{"formula": "Ag2VO2(AsO4)", "sg": "P-1, no. 2", "xc": "r²SCAN+rVV10", "cell volume V (20 atoms) [Å³]": 254.0}
{"formula": "BaMg2Cd4", "sg": "Pnma, no. 62", "xc": "r²SCAN", "cell volume V [Å³]": 714.8, "number of atoms in the cell": 28}
{"formula": "GeBi2S2Te2", "sg": "Imm2, no. 44", "xc": "MACE-MPA-0 (machine-learned potential)", "cell volume V [Å³]": 427.3, "number of atoms in the cell": 14, "volume per atom [Å³]": 30.52}
{"formula": "RuRh3", "sg": "I4/mmm", "xc": "r²SCAN", "cell volume V [Å³]": 109.2, "number of formula units Z": 2, "volume per atom [Å³]": 13.65}
{"formula": "scheelite-type scandium vanadate", "sg": "I41/a, no. 88", "xc": "r²SCAN", "cell volume V [Å³]": 249.8, "number of atoms in the cell": 24, "volume per atom [Å³]": 10.41}
{"formula": "MgCd2Zn3O6", "sg": "R3, no. 146", "xc": "r²SCAN+rVV10", "cell volume V (hexagonal axes, 36 atoms) [Å³]": 468.6}
{"formula": "Ta4FeSiB2", "sg": "I4/mcm", "xc": "r²SCAN", "cell volume V (Z = 4) [Å³]": 419.2}
{"formula": "Si3Te4", "sg": "C2/m, no. 12", "xc": "LDA", "cell volume V (14 atoms) [Å³]": 356.2, "volume per atom [Å³]": 25.44}
{"formula": "Ba2SrIn2As3P", "sg": "Cm, no. 8", "xc": "r²SCAN", "cell volume V (18 atoms) [Å³]": 538.0, "volume per atom [Å³]": 29.89}
{"formula": "LaTa4O12", "sg": "Im-3m, no. 229", "xc": "r²SCAN", "cell volume V (34 atoms) [Å³]": 489.6}
{"formula": "rock-salt hafnium monoboride", "sg": "Fm-3m, no. 225", "xc": "r²SCAN", "cell volume V [Å³]": 112.3, "number of formula units Z": 4, "volume per atom [Å³]": 14.04}
{"formula": "HfZr3C2Si2", "sg": "Pm, no. 6", "xc": "r²SCAN", "cell volume V (8 atoms) [Å³]": 116.2, "volume per atom [Å³]": 14.52}
{"formula": "Ca4AgGeN2", "sg": "Amm2, no. 38", "xc": "MACE-MPA-0 (machine-learned potential)", "cell volume V [Å³]": 325.0, "number of formula units Z": 2, "volume per atom [Å³]": 20.31}
{"formula": "CoCuSbP", "sg": "P3m1, no. 156", "xc": "PBE", "cell volume V [Å³]": 64.01, "number of formula units Z": 1}
{"formula": "GaAl2AsSb2", "sg": "I-4m2, no. 119", "xc": "PBEsol", "cell volume V [Å³]": 322.1, "number of formula units Z": 2, "volume per atom [Å³]": 26.84}
{"formula": "ErZrC2", "sg": "R-3m", "xc": "PBEsol", "cell volume V (hexagonal axes, 12 atoms) [Å³]": 163.8}
{"formula": "Cs2BaTe2", "sg": "Cmc21, no. 36", "xc": "PBE", "cell volume V [Å³]": 1147, "number of atoms in the cell": 20}
{"formula": "YTeO", "sg": "Cmce", "xc": "r²SCAN+D3(BJ)", "cell volume V [Å³]": 491.4, "number of atoms in the cell": 24}
{"formula": "AgCrTiSe4", "sg": "Ima2, no. 46", "xc": "r²SCAN", "cell volume V (28 atoms) [Å³]": 626.4}
{"formula": "MnFeIn2", "sg": "P4/mmm, no. 123", "xc": "r²SCAN", "cell volume V [Å³]": 69.68, "number of formula units Z": 1, "volume per atom [Å³]": 17.42}
{"formula": "ScAuSn", "sg": "Pnma, no. 62", "xc": "PBEsol", "cell volume V [Å³]": 244.9, "number of formula units Z": 4, "volume per atom [Å³]": 20.41}
{"formula": "BaZnH4", "sg": "F-43m, no. 216", "xc": "r²SCAN", "cell volume V (24 atoms) [Å³]": 351.8, "volume per atom [Å³]": 14.66}
{"formula": "WMoS3Te", "sg": "P3m1, no. 156", "xc": "MACE-MPA-0+D3(BJ) (machine-learned potential)", "cell volume V (12 atoms) [Å³]": 229.1}
{"formula": "GeWO5", "sg": "P-1, no. 2", "xc": "r²SCAN+rVV10", "cell volume V [Å³]": 144.9, "number of atoms in the cell": 14, "volume per atom [Å³]": 10.35}
{"formula": "Bi2Se2S", "sg": "Pnma, no. 62", "xc": "r²SCAN+D4", "cell volume V [Å³]": 556.8, "number of formula units Z": 4}
{"formula": "HfWIr2Si2", "sg": "Pmn21", "xc": "r²SCAN", "cell volume V (Z = 2) [Å³]": 177.5}
{"formula": "SrSnN", "sg": "P4/nmm, no. 129", "xc": "HSE12s", "cell volume V [Å³]": 125.0, "number of atoms in the cell": 6}
{"formula": "LaTe3", "sg": "Cmcm", "xc": "vdW-DF-cx", "cell volume V [Å³]": 501.8, "number of formula units Z": 4, "volume per atom [Å³]": 31.36}
{"formula": "Ba2NiZn3Si2", "sg": "P3m1, no. 156", "xc": "MACE-MPA-0 (machine-learned potential)", "cell volume V [Å³]": 186.0, "number of atoms in the cell": 8}
{"formula": "SnSiGe2C4", "sg": "I212121, no. 24", "xc": "PBEsol", "cell volume V [Å³]": 395.6, "number of atoms in the cell": 32, "volume per atom [Å³]": 12.36}
{"formula": "Ta3Cu4", "sg": "I4/mmm, no. 139", "xc": "r²SCAN", "cell volume V (Z = 2) [Å³]": 201.6, "volume per atom [Å³]": 14.40}
{"formula": "LaInS2", "sg": "R-3m, no. 166", "xc": "r²SCAN", "cell volume V (hexagonal axes) [Å³]": 348.8, "number of formula units Z": 3}